First-principles data

r²SCAN predicts that Na3 O6 Pt1 Zn2 in C2/m, #12 has a unit cell volume (24 atoms) of 259.9 Å³ and a volume per atom of 10.83 Å³.
Stillinger-Weber (force field) gives Cd1 Hg1 Se4 Zn2 in Pm, #6 a unit cell volume of 201.7 Å³ and a number of atoms in the cell of 8.
GGA-PBEsol gives Al1 Be1 Ni2 in Fm-3m, #225 a unit cell volume (16 atoms) of 165.2 Å³.
r²SCAN predicts that Ni3CoSe4 in P-43m has a unit cell volume of 149.0 Å³ and a number of atoms in the cell of 8.
r²SCAN gives LiAl(CN2)2 in Pbcn a unit cell volume (32 atoms) of 316.2 Å³.
GGA-PBEsol gives yttrium(III) fluoride in P6_3/mmc, #194 a unit cell volume of 91.10 Å³ and a number of atoms in the cell of 8.
r²SCAN gives Ir1 Li5 O4 in C2/m, #12 a unit cell volume (20 atoms) of 199.0 Å³ and a volume per atom of 9.948 Å³.
r²SCAN predicts that Ag1 Al3 Sc2 Se8 in Imm2, #44 has a unit cell volume of 651.9 Å³, a number of atoms in the cell of 28 and a volume per atom of 23.28 Å³.
PET-MAD-S 1.6+D3(BJ) (machine-learned potential) predicts that α-AlF3 in R-3c has a unit cell volume (hexagonal axes) of 251.9 Å³, a number of atoms in the cell of 24 and a volume per atom of 10.50 Å³.
r2SCAN+rVV10 predicts that In1 La1 Pb1 in I4_1md, #109 has a unit cell volume of 376.1 Å³ and a number of formula units Z of 4.
GGA-PBEsol predicts that Zr3Mn3Ir3SiGe2 in Imm2 has a unit cell volume (Z = 2) of 345.7 Å³.
GGA-PBEsol predicts that WC-type molybdenum mononitride has a unit cell volume (Z = 1) of 19.83 Å³.